At the DFT-r2SCAN level, HfMoSb4 (Cm) shows a magnetic moment per formula unit of 0.00 μB.

At the DFT-HSE06 level, AgInSn2S6 (C2/m) shows a total spin moment per formula unit of 0.00 μB.

At the DFT-PBEsol level, NpSe2 (P4/nmm) (remark: another spin order may be lower) shows a M_tot per f.u. of 3.82 μ_B.

At the DFT-HSE06 level, Li2CuBN2 (P42/mnm) shows a magnetic moment of 0.00 μB/formula unit.

According to DFT-HSE06, Ba3Tm2S6 (R-3c) (remark: 4f moments left out) has a net moment per formula unit of 0.00 μB.

According to AM05, PdNi (P-6m2) has a magnetic moment of 1.09 μB/formula unit.

At the TASK level, IrNi4 (I4/mmm) shows a magnetic moment of 3.68 μB per formula unit.

According to r2SCAN+U, MgFe2PdO6 (R3) has a magnetic moment per formula unit of 0.00 μB.

At the DFT-r2SCAN level, Ba(OH)Br·2H2O (P4/nmm) shows a total spin moment per formula unit of 0.00 μB.

According to r2SCAN+U, chromium dioxide (I-42d) has a magnetic moment per formula unit of 2.00 μB.

At the DFT-r2SCAN level, La3NiPt (R3) shows a magnetic moment per formula unit of 0.00 μB.

According to DFT-r2SCAN, Mn2FeNi9 (P-3m1) has a total magnetization of 16.51 μB per formula unit.

According to AM05, nickel pyrovanadate (C2/c) (remark: not the ground state) has a net magnetic moment of 4.00 μB per formula unit.

At the DFT-r2SCAN level, Nb3Cr3BP2 (P-62m) shows a magnetic moment per formula unit of 0.00 μB.

According to rev-vdW-DF2, WVSeTe3 (P3m1) (remark: another spin order may be lower) has a M_tot per f.u. of 0.80 μ_B.

According to DFT-r2SCAN, ThFe2SiP (P4/mmm) has a total magnetic moment of 0.00 μB per formula unit.

At the r2SCAN+U level, Cu2NiGaO6 (R3) (remark: the magnetic order is undecided) shows a magnetic moment of 1.0 μB per formula unit.

According to DFT-r2SCAN, FeRh3 (I4/mmm) has a net moment of 0.00 μB/formula unit.

According to DFT-r2SCAN, Mg3Ni2Si2 (Pbcm) has a net magnetic moment of 0.00 μB/formula unit.

According to DFT-r2SCAN, AgWO3 (Pm-3m) has a magnetic moment of 0.00 μB per formula unit.

At the DFT-r2SCAN level, MoReOs (Amm2) shows a total spin moment per formula unit of 0.00 μB.

At the DFT-r2SCAN level, Li2Y14IrO14I18Cl (P-1) shows a magnetic moment of 0.00 μB/formula unit.

According to LDA (VWN), MnPt2Al (Cmmm) (remark: not the ground state) has a total magnetization of 3.95 μB per formula unit.

At the r2SCAN+rVV10 level, BaUO4 (P-1) shows a net magnetic moment of 0.00 μB per formula unit.

According to DFT (LDA), IrCo2 (Fd-3m) (remark: another spin order may be lower) has a M_tot per f.u. of 3.87 μ_B.

According to DFT-r2SCAN, Co3Pd2Ni (Imma) (remark: another spin order may be lower) has a total magnetic moment of 7.40 μB/formula unit.

According to DFT-PBEsol, Fe3Si (Pm-3m) has a total spin moment of 6.06 μB/formula unit.

According to DFT-HSE06, TiNbCrN3 (P-3m1) (remark: another spin order may be lower) has a total magnetic moment of 2.42 μB/formula unit.

According to r2SCAN+rVV10, SOF4 (C2/c) has a net moment of 0.00 μB/formula unit.

According to r2SCAN+rVV10, TlAgPuCl6 (P-31c) has a net moment per formula unit of 0.00 μB.

According to HISS, Mn3ZnO4 (P-43m) (remark: not the ground state) has a magnetic moment of 15.00 μB per formula unit.

At the DFT-PBEsol level, Hf2Nb3BeGeSi2 (Pnma) shows a total spin moment per formula unit of 0.00 μB.